First-principles data

Task: estimate the r2SCAN+U result for Cu2VO4(OH) [P2_12_12_1].
Answer: total magnetic moment per formula unit 0.00 μB